DFT results

DFT-PBE run on MnP-type FeAs (Pnma, orthorhombic) finished: unit cell volume (8 atoms) = 108.2 Å³, volume per atom = 13.53 Å³
SevenNet-l3i5 (machine-learned potential) run on Mn6Si (R-3m) finished: unit cell volume (hexagonal axes, 21 atoms) = 234.0 Å³, volume per atom = 11.14 Å³
DFT (LDA) run on hexagonal Au2C (P6_3/mmc, hexagonal) finished: unit cell volume = 83.82 Å³, number of formula units Z = 2, volume per atom = 13.97 Å³
DFT (r2SCAN) run on tetragonal BaFeCoGe2 (P4/nmm, tetragonal) finished: unit cell volume = 207.0 Å³, number of formula units Z = 2, volume per atom = 20.70 Å³
DFT-PBEsol run on orthorhombic Ti5Mo3 (Pmm2, orthorhombic) finished: unit cell volume (Z = 1) = 126.8 Å³, volume per atom = 15.86 Å³
DFT-PBE run on orthorhombic HfZrTi2O8 (Amm2, orthorhombic) finished: unit cell volume = 259.8 Å³, number of formula units Z = 2
DFT-PBEsol run on tetragonal NiCo3 (P4/nmm, tetragonal) finished: unit cell volume (Z = 2) = 82.95 Å³, volume per atom = 10.37 Å³
DFT (r2SCAN) run on tetragonal W2ReN3 (P4/mmm, tetragonal) finished: unit cell volume (6 atoms) = 67.80 Å³
DFT-PBEsol run on rhombohedral Sc5Al2N7 (R-3m, rhombohedral) finished: unit cell volume (hexagonal axes) = 434.2 Å³, number of formula units Z = 3
DFT (r2SCAN) run on Zr3CuAu2Al3 (P-62m) finished: unit cell volume (Z = 1) = 161.3 Å³
DFT (r2SCAN) run on CrB2 (P63/mmc) finished: unit cell volume = 93.00 Å³, number of formula units Z = 4
DFT (r2SCAN) run on tetragonal TiVAl2 (P4/mmm, tetragonal) finished: unit cell volume (Z = 1) = 61.56 Å³
r2SCAN+rVV10 run on trigonal Gd2GeI2 (P-3m1, trigonal) finished: unit cell volume = 166.8 Å³, number of atoms in the cell = 5
DFT (r2SCAN) run on LiGdAg3Ir3(SO4)8 (P-1) finished: unit cell volume = 603.4 Å³, number of formula units Z = 1, volume per atom = 12.57 Å³
hybrid DFT (HSE06) run on tetragonal VRe2 (I4/mmm, tetragonal) finished: unit cell volume = 83.73 Å³, number of formula units Z = 2
optPBE-vdW run on SrTlSCl (R3m) finished: unit cell volume (hexagonal axes, 12 atoms) = 382.1 Å³
PBE+D3(BJ) run on hexagonal ZnGeN2 (P-6m2, hexagonal) finished: unit cell volume = 51.04 Å³, number of formula units Z = 1
hybrid DFT (HSE06) run on B11 TiAu (P4/nmm, tetragonal) finished: unit cell volume = 66.83 Å³, number of atoms in the cell = 4, volume per atom = 16.71 Å³
PET-OMat-S+D3(BJ) (machine-learned potential) run on In2Al2SSe3 (Cm) finished: unit cell volume = 415.0 Å³, number of formula units Z = 2, volume per atom = 25.94 Å³
DFT (r2SCAN) run on tetragonal BaY2ZnTe5 (I4/mcm, tetragonal) finished: unit cell volume (36 atoms) = 1131 Å³
r2SCAN+rVV10 run on monoclinic Cs2Rb2KSb2As2 (C2/m, monoclinic) finished: unit cell volume (Z = 2) = 712.4 Å³
r2SCAN+rVV10 run on orthorhombic SrHfO3 (Cmcm, orthorhombic) finished: unit cell volume = 542.4 Å³, number of atoms in the cell = 40
r2SCAN+rVV10 run on rhombohedral CdGa4Sb4Se (R3m, rhombohedral) finished: unit cell volume (hexagonal axes) = 853.5 Å³, number of atoms in the cell = 30
DFT (r2SCAN) run on hexagonal HfTiNbSnB5 (P-6m2, hexagonal) finished: unit cell volume = 203.2 Å³, number of atoms in the cell = 18, volume per atom = 11.29 Å³